First-principles data

Compound, System, Method, Result
cubic perovskite CsHgF3, at p = 5 GPa, PBEsol, frequency of the lowest Γ-point optical mode (negative values denote imaginary frequencies) 47.28 1/cm
γ-magnesium orthogermanate, +2.25% biaxial strain parallel to (001), PBEsol, frequency of the lowest Γ-point optical mode (negative values denote imaginary frequencies) 181.4 1/cm; mean κ_lat (T = 300 K) 23.59 W/(m K); 300 K lattice thermal conductivity (LTC) transverse to the c axis 22.79 W/(m K); lattice contribution to the c-axis thermal conductivity at 300 K 25.20 W/(m K); orientation-averaged phonon thermal conductivity at 300 K for isotopically pure material 24.34 W/(m K)